crystal & space group & theory & result \\
\hline
RuV & Pmma & r2SCAN & convex hull distance ΔE$_{hull}$ 6 meV/atom; cohesion energy 5.81 eV/atom; total density of states (TDOS) at E$_F$ 0.44 per eV per atom; bare electronic specific heat coefficient γ 2.08 mJ/(mol K²); density 9.40 g/cm³ \\
NbMo2O6 & P42/mnm & PBEsol+DMFT & Sommerfeld coefficient γ 11.259 mJ/(mol K²) \\